DFT results

According to HSE06, the tristrontium silicate(0 0 1) surface (P4/ncc) (terminated by a half layer of Sr over O, from the bulk band edges) has a valence band maximum below the vacuum level of 2.82 eV.